Computed values

formula; measured; functional; remark; result
I-42d ZnSnP2(110) on F-43m GaAs(110); the interface of GaAs with ZnSnP2: valence band offset 0.13 eV (GaAs's edge is the higher, staggered gaps), conduction band offset 0.03 eV (in size, staggered gaps); r2SCAN+rVV10; not checked against measurements; "E_v(ZnSnP2) - E_v(GaAs) -0.26 eV; E_c(ZnSnP2) - E_c(GaAs) 0.10 eV"
rhombohedral RbHoS2 (10-14) on monoclinic Lu2SiO5 (11-1); -; r2SCAN+rVV10 with HSE06 band edges; 4f levels left out; "E_v(RbHoS2) - E_v(Lu2SiO5) 2.03 eV; E_c(RbHoS2) - E_c(Lu2SiO5) -1.33 eV"
cubic ZrO2 (110) on orthorhombic MgGeN2 (010); -; r2SCAN+rVV10 with HSE06 band edges; -; "E_v(ZrO2) - E_v(MgGeN2) -1.63 eV; E_c(ZrO2) - E_c(MgGeN2) -0.80 eV"
cubic KMgF3 (100) on α-Li2O (111); -; r2SCAN+rVV10 with HSE06 band edges; -; "E_v(KMgF3) - E_v(Li2O) -3.52 eV; E_c(KMgF3) - E_c(Li2O) -0.388 eV"